DFT results

Formula  Space group  Functional  Remark  Result
Nb2CuO6  P42/mnm, #136  PBEsol  -  volume of the unit cell 202.5 Å³; number of formula units Z 2
Cu6CoPt  P4/mmm, #123  PET-OMat-S (machine-learned potential)  -  unit cell volume (Z = 1) 98.00 Å³
V6FeGa  Pm-3  r2SCAN  -  cell volume V (8 atoms) 103.8 Å³
TaHf9TlO21  P-1, #2  r2SCAN  -  cell volume V 780.2 Å³; number of atoms in the cell 64
Ni2LuSi2  I4/mmm, #139  MACE-MPA-0 (machine-learned potential)  -  unit cell volume (10 atoms) 146.9 Å³; volume per atom 14.69 Å³
MnSn(BO3)2  R-3  PBE+U  -  unit-cell volume (hexagonal axes) 316.2 Å³; number of formula units Z 3
A15 Cr3Si  -  r2SCAN-L  -  unit cell volume 89.79 Å³; number of atoms in the cell 8
RbCuCrTe2S  P21/m  r2SCAN+rVV10  -  conventional cell volume 308.0 Å³; number of atoms in the cell 12
Pt2SnSb  Pmma  r2SCAN  -  cell volume 164.4 Å³; number of formula units Z 2
GaZrPd2  Fm-3m, #225  PBE  -  unit cell volume 269.6 Å³; number of formula units Z 4
rock-salt VO  Fm-3m, #225  PBE  -  volume of the conventional unit cell (Z = 4) 76.32 Å³
CoScC2  Amm2, #38  r2SCAN  -  unit cell volume (Z = 2) 83.35 Å³
PbBiO2Br  I4mm  HSE06+D3  -  unit cell volume 195.2 Å³; number of formula units Z 2
Sc2InYN4  Cmmm  PET-OMat-S (machine-learned potential)  -  volume of the unit cell (16 atoms) 203.8 Å³
Y2MgSiO6  R-3, #148  LDA  -  cell volume (hexagonal axes, Z = 3) 296.6 Å³; volume per atom 9.886 Å³
AlGaMgS4  I-4, #82  r2SCAN  -  cell volume 310.1 Å³; number of formula units Z 2
CrGeSTe  R-3m, #166  HSE06  doubtful: it relaxed to a cell whose proportions differ from the given one's by over 8%  volume of the unit cell (hexagonal axes, Z = 6) 545.6 Å³; volume per atom 22.73 Å³
Hg3NCl3  Pm, #6  HSE06  -  volume of the conventional unit cell (Z = 1) 178.9 Å³
Ca2MgNi3As4  P-4m2  r2SCAN  -  unit cell volume 173.8 Å³; number of atoms in the cell 10
AgCoY4  C2/c, #15  PBEsol  -  cell volume (Z = 4) 589.5 Å³
ordered Sc3Pd2Al0.5In0.5  I4/mmm, #139  r2SCAN+rVV10  -  unit-cell volume 449.9 Å³; number of atoms in the cell 24; volume per atom 18.75 Å³
Fe5Cr(PO4)6  R3  r2SCAN+U  -  volume of the unit cell (hexagonal axes) 1275 Å³; number of formula units Z 3
LiBC4N4  P-43m, #215  HSE06  -  unit-cell volume 166.8 Å³; number of atoms in the cell 10
NaF5  I41/amd, #141  PBEsol  -  volume of the conventional unit cell (Z = 4) 317.6 Å³
Pt6Cr2B  Fm-3m, #225  r2SCAN  -  cell volume V (Z = 4) 521.3 Å³
Sn2CsBr5  I4/mcm, #140  r2SCAN  -  conventional cell volume 1151 Å³; number of formula units Z 4
In2Ba3I8  C2/m, #12  r2SCAN+rVV10  -  unit cell volume 1303 Å³; number of atoms in the cell 26; volume per atom 50.12 Å³
CsCl-type RuTi  -  LDA  -  cell volume (Z = 1) 27.63 Å³
RuNbSi  P-62m, #189  r2SCAN  -  conventional cell volume 132.3 Å³; number of atoms in the cell 9
NiFe3Mn  Fmm2, #42  PBEsol  -  conventional cell volume 214.0 Å³; number of atoms in the cell 20
Ca2K2CsCl7  I4/mmm, #139  r2SCAN+rVV10  -  conventional cell volume 745.4 Å³; number of formula units Z 2
ZnCu2O2  P41212, #92  r2SCAN  -  unit cell volume 240.4 Å³; number of atoms in the cell 20